Computed values

When holes in orthorhombic SrLaScO4 [Cmc21, orthorhombic] is calculated with HSE06+SOC, the Seebeck coefficient at 900 K and a carrier concentration of 1e+18 cm⁻³ is 822 μV K⁻¹, the Seebeck coefficient at 900 K and a carrier concentration of 1e+19 cm⁻³ is 624 μV K⁻¹, the Seebeck coefficient at 900 K and a carrier concentration of 1e+20 cm⁻³ is 426 μV K⁻¹ and the Seebeck coefficient at 900 K and a carrier concentration of 1e+21 cm⁻³ is 235 μV K⁻¹. When InPbClI2 [Cmcm] is calculated with rVV10 (remark: without LO-TO splitting), the highest Γ-point phonon frequency is 193 cm^-1. When substitutional Au on the Mg site (Au(Mg)) in tetragonal MgV2O4 [I41/amd, tetragonal] (1 in every 4 substituted) is calculated with hybrid DFT (HSE06) (remark: not the ground state), the electronic DOS in a window of about ±0.4 eV centered on the Fermi energy is 0.077 states/eV per atom, the spin polarization ratio near the Fermi energy is 99.97 %, the total spin moment m_s of the cell is 15 μ_B and the maximum atom-resolved spin moment is 1.662 μ_B. We ran DFT (r2SCAN) on ZnP2 [Pna21] (remark: signs depend on the cell's orientation) and found that its piezoelectric strain coefficient d15 is 0.4 pC/N, its piezoelectric strain coefficient d24 is -0.3 pC/N, its piezoelectric strain coefficient d31 is -0.5 pC/N, its piezoelectric strain coefficient d32 is -0.3 pC/N and its piezoelectric strain coefficient d33 is 0.3 pC/N. We ran GAM on orthorhombic Co5Al [Amm2, orthorhombic] and found that its magnetic moment per atom is 1.40 μB per atom. We ran DFT (r2SCAN) on the (20-1) surface of TiW4 [C2/m] and found that its surface energy γ is 3.42 J/m2. When rhombohedral K2CaSnBr6 [R3, rhombohedral] is calculated with hybrid DFT (HSE06), the calculated band gap is 4.11 eV. We ran DFT (r2SCAN) on the (0 1 0) surface plane of orthorhombic AgHfF5 [Immm, orthorhombic] (top layer F, then AgHfF3) and found that its outward shift δz of outer F atoms with respect to mid-slab is -0.06 angstrom. We ran DFT (r2SCAN) on the (010) surface of HgCd2ZnSb4 [P21] and found that its surface energy γ is 0.36 J/m2. We ran DFT-PBEsol on orthorhombic Y2Pt2Au [Immm, orthorhombic] and found that its lowest zone-centre optic mode frequency (negative when imaginary) is 63.18 cm^-1, its λ is 0.327 and its electron mean free path at 300 K is 8.667 nm. We ran DFT (r2SCAN) on orthorhombic AgCuZrS3 [Cmcm, orthorhombic] and found that its energy separation between the two highest valence bands is 0.17 eV. We ran DFT (r2SCAN) on Mg2Rh3O8 [C2/m] (at 300 K) and found that its force from third-order IFCs as % of that from second-order IFCs at classical thermal displacements is 17, its percentage share of four-phonon interactions in the scattering of heat-conducting phonons is 3 and its percentage of κ_lat carried by phonon coherences is 2.